Calculated properties

When hexagonal BiGa (P6_3/mmc) is calculated with DFT-PBEsol, the unit-cell volume is 102.3 Å³ and the number of formula units Z is 2.
When monoclinic RhIrY5O12 (C2) is calculated with DFT-r2SCAN (remark: doubtful), the unit-cell volume is 500.2 Å³, the number of atoms in the cell is 38 and the volume per atom is 13.16 Å³.
We ran DFT-PBEsol on rhombohedral BaNa4Sb2 (R-3m) and found that its unit-cell volume (hexagonal axes) is 645.6 Å³, its number of atoms in the cell is 21 and its volume per atom is 30.74 Å³.
When orthorhombic Al3CuIn2MgGe2 (Amm2) is calculated with PET-OMat-S (machine-learned potential), the unit-cell volume is 345.7 Å³ and the number of atoms in the cell is 18.
When SiSO (I212121) is calculated with DFT-PBEsol, the unit-cell volume (12 atoms) is 219.5 Å³.
We ran DFT-PBEsol on cubic SiC7 (P-43m) and found that its unit-cell volume (Z = 1) is 54.60 Å³ and its volume per atom is 6.825 Å³.
When orthorhombic AgTi5 (Cmmm) is calculated with r2SCAN+rVV10, the unit-cell volume (12 atoms) is 203.9 Å³ and the volume per atom is 16.99 Å³.
When CoNiTi2O6 (R3) is calculated with PET-OMat-S (machine-learned potential) (remark: not the ground state), the unit-cell volume (hexagonal axes) is 314.0 Å³, the number of atoms in the cell is 30 and the volume per atom is 10.47 Å³.
When orthorhombic CuBaSi2 (Cmcm) is calculated with DFT-PBEsol, the unit-cell volume (Z = 4) is 327.5 Å³.
We ran PET-OMat-S+D3(BJ) (machine-learned potential) on hexagonal Y2O3 (P6/mmm) and found that its unit-cell volume (Z = 1) is 92.26 Å³.
We ran N12 on Ta3NbGa2 (Amm2) and found that its unit-cell volume is 201.5 Å³ and its number of atoms in the cell is 12.
We ran EAM (force field) on monoclinic Co4Pd (C2/m) and found that its unit-cell volume is 120.5 Å³ and its number of formula units Z is 2.
We ran DFT-PBE on tetragonal AlNiRuTi (P4mm) and found that its unit-cell volume is 54.37 Å³ and its number of atoms in the cell is 4.
We ran PET-OMat-S (machine-learned potential) on tetragonal AlHfN (P4/nmm) and found that its unit-cell volume (Z = 2) is 78.51 Å³.
When rhombohedral Ag2TeI6 (R-3) is calculated with HSE06+D3(BJ), the unit-cell volume (hexagonal axes) is 903.1 Å³ and the number of atoms in the cell is 27.
When TaPd5Al (P4/mmm) is calculated with DFT-r2SCAN, the unit-cell volume (Z = 1) is 108.6 Å³.